Calculated properties

At the SCAN level, Mg2NiLi [Fm-3m] shows a unit-cell volume (Z = 4) of 249.2 Å³ and a volume per atom of 15.58 Å³.

At the r2SCAN+U level, Ca4NiO5 [Pmn21] shows a unit cell volume of 1043 Å³ and a number of formula units Z of 8.

At the r2SCAN meta-GGA level, NiMn2S4 [Fd-3m] shows a cell volume V (Z = 8) of 943.6 Å³ and a volume per atom of 16.85 Å³.

According to EAM (force field), MoW2Al6 [C222] has a volume of the unit cell of 296.3 Å³ and a number of atoms in the cell of 18.

At the r2SCAN+D3(BJ) level, Ga2Al4As3Sb3 [P3m1] shows a unit cell volume (Z = 1) of 308.8 Å³.

According to r2SCAN meta-GGA, CoHf2NbS6 [R-3] has a cell volume (hexagonal axes, 30 atoms) of 567.9 Å³.

According to r2SCAN meta-GGA, Ga2PAs [P3m1] has a volume of the unit cell of 257.6 Å³ and a number of atoms in the cell of 12.

According to r2SCAN meta-GGA, B7NSb6 [I-4m2] has a volume of the unit cell of 457.5 Å³, a number of atoms in the cell of 28 and a volume per atom of 16.34 Å³.

According to RPBE, B2 AlRu [Pm-3m] has a cell volume (2 atoms) of 27.51 Å³.

According to PET-OMAD-S (machine-learned potential), silica [I-4] has a unit cell volume of 390.6 Å³ and a number of formula units Z of 8.

At the HSE06 hybrid DFT level, Cd4HgSe5 [I-4] shows a volume of the conventional unit cell of 582.7 Å³ and a number of formula units Z of 2.

At the MACE-MPA-0 (machine-learned potential) level, CaMgPH [R-3m] shows a volume of the unit cell (hexagonal axes) of 446.7 Å³ and a number of atoms in the cell of 24.

At the rev-vdW-DF2 level, Mo2TiTe6 [C2/m] shows a volume of the conventional unit cell of 484.2 Å³, a number of atoms in the cell of 18 and a volume per atom of 26.90 Å³.

At the GFN1-xTB (tight binding) level, SnSi3 [P-4m2] shows a unit cell volume (4 atoms) of 96.44 Å³.

According to r2SCAN meta-GGA, Ti2NiRu [P4/mmm] has a cell volume of 55.76 Å³ and a number of formula units Z of 1.

According to r2SCAN meta-GGA, Sc3Hf3Os4Ir2 [P4/mmm] has a cell volume of 201.6 Å³ and a number of formula units Z of 1.

According to r2SCAN meta-GGA, FeNiAs4 [P2/m] has a volume of the unit cell of 94.38 Å³, a number of formula units Z of 1 and a volume per atom of 15.73 Å³.

At the HSE06 hybrid DFT level, TlTa3O8F2 [Cmmm] shows a unit cell volume (Z = 2) of 387.2 Å³.

At the HSE06 hybrid DFT level, MoAl5 [P6322] shows a volume of the unit cell (Z = 2) of 181.9 Å³.

According to PET-MAD-S 1.6 (machine-learned potential), YAl3N4 [P3m1] has a unit cell volume of 97.52 Å³, a number of atoms in the cell of 8 and a volume per atom of 12.19 Å³.

At the DFT (PBE) level, ZrSnC2 [P-4m2] shows a unit cell volume of 66.75 Å³ and a number of formula units Z of 1.

According to HSE06 hybrid DFT, barium pentatitanate [P21/c] has a cell volume V of 801.7 Å³ and a number of formula units Z of 4.

At the BEEF-vdW level, LaScPd2 [P4/mmm] shows a unit cell volume of 86.88 Å³, a number of formula units Z of 1 and a volume per atom of 21.72 Å³.

At the Stillinger-Weber (force field) level, Cd2ZnSe3 [I-4m2] shows a unit cell volume (12 atoms) of 311.2 Å³.